- monoclinic KNbS6 (No. 9): r²SCAN mean Bader charge on potassium atoms 0.85 e, mean Bader charge on niobium atoms 1.91 e, mean Bader charge on sulfur atoms -0.46 e
- V6AuGa (Pm-3): r²SCAN absolute value of the spin moment μ_S at the V site (SOC included) 1.09 Bohr magnetons